Calculated properties

compound & symmetry & theory & result \\
\hline
Al2ZrO5 & Cmcm & HSE06 & calculated E_gap 6.46 eV \\
CsAgScCl₅ & C2/c & r2SCAN+rVV10 & ΔE_hull 58 meV atom⁻¹; crystal binding energy relative to isolated atoms 3.85 eV per atom; density ρ 3.35 g/cm3 \\